DFT results

When tetragonal TiNb2Ni2Ru in I4/mmm is calculated with DFT-r2SCAN (remark: doubtful: the cell and its end members may not have kept one structure), the mixing enthalpy with respect to P4/mmm TiNb2Ru3 and P4/mmm TiNb2Ni3 is -13.02 meV atom⁻¹.